[r2SCAN] magnesium pyroarsenate (Mg2As2O7) (Fd-3m, cubic): conventional cell volume = 844.8 Å³, number of atoms in the cell = 88, volume per atom = 9.600 Å³
[PBEsol] TiCoAgAl intermetallic (P4mm, tetragonal): conventional cell volume (4 atoms) = 56.02 Å³, volume per atom = 14.01 Å³
[r2SCAN+rVV10] Rb3Pb2Br3Cl4 (Imm2, orthorhombic): conventional cell volume = 890.2 Å³, number of formula units Z = 2
[WC] fcc platinum: conventional cell volume = 60.51 Å³, number of atoms in the cell = 4, volume per atom = 15.13 Å³
[LDA] germanium ditelluride (GeTe2) (I-42d, tetragonal): conventional cell volume = 372.5 Å³, number of atoms in the cell = 12
[SevenNet-l3i5 (machine-learned potential)] Sc2CF2 (P-3m1): conventional cell volume (Z = 1) = 67.85 Å³
[HISS] WAlSe2S2 (Cmmm): conventional cell volume = 245.1 Å³, number of atoms in the cell = 12, volume per atom = 20.42 Å³
[PBEsol] T2-MgAl2C2 (P-3m1, trigonal): conventional cell volume (5 atoms) = 56.95 Å³, volume per atom = 11.39 Å³
[HSE06] indium(II) iodide (InI2) (Pnna, orthorhombic): conventional cell volume (24 atoms) = 1127 Å³, volume per atom = 46.98 Å³
[r2SCAN] LiMnOs3 intermetallic (C2/m, monoclinic): conventional cell volume = 581.2 Å³, number of atoms in the cell = 40
[r2SCAN] Y3RhPd2 intermetallic (P4/mmm, tetragonal): conventional cell volume (Z = 1) = 125.5 Å³
[PET-OMat-S (machine-learned potential)] Ca2ZrMnBi4 intermetallic (P-4m2, tetragonal): conventional cell volume (8 atoms) = 228.9 Å³
[LDA] AgAuSn2 (P4/mmm): conventional cell volume (4 atoms) = 81.93 Å³
[r2SCAN] niobium dioxide (NbO2) (P21/c, monoclinic): conventional cell volume (Z = 4) = 130.2 Å³
[PBEsol] gadolinium cobalt lead silicide (GdCoPbSi2) (Aem2, orthorhombic): conventional cell volume = 370.8 Å³, number of atoms in the cell = 20
[r2SCAN+D3(BJ)] C10H6Br2N2O4 (P-1, triclinic): conventional cell volume (Z = 1) = 291.7 Å³
[r2SCAN+rVV10] indium aluminum phosphide (In2AlP3) (Imm2, orthorhombic): conventional cell volume (12 atoms) = 283.2 Å³
[PBEsol] Cd3S2Se (Imm2, orthorhombic): conventional cell volume = 308.2 Å³, number of atoms in the cell = 12, volume per atom = 25.68 Å³
[r2SCAN+rVV10] defect chalcopyrite CdGa2Se4 (I-4): conventional cell volume = 357.0 Å³, number of formula units Z = 2
[PBEsol] calcium rhodium zinc oxide (Ca2RhZnO6) (C2/m, monoclinic): conventional cell volume = 228.5 Å³, number of atoms in the cell = 20
[PET-MAD-S 1.6 (machine-learned potential)] Ca2AgBiTe4 (P2/m): conventional cell volume (8 atoms) = 252.2 Å³
[PET-OMat-S (machine-learned potential)] MoRu12 intermetallic (Im-3, cubic): conventional cell volume (Z = 2) = 375.7 Å³
[r2SCAN] Ta4ReWMnCr (Pmm2): conventional cell volume (24 atoms) = 372.2 Å³
[HSE06] Cu4Sn2S2Te3Se (P1, triclinic): conventional cell volume = 300.2 Å³, number of formula units Z = 1, volume per atom = 25.02 Å³